First-principles data

DFT-r2SCAN gives Al$_{4}$Ni$_{8}$Ti$_{2}$ScZr (I4/mmm) a unit-cell volume of 421.6 Å³ and a number of formula units Z of 2. MACE-MPA-0 (machine-learned potential) predicts that AlInN$_{2}$ (P3m1) has a conventional cell volume of 52.61 Å³, a number of atoms in the cell of 4 and a volume per atom of 13.15 Å³.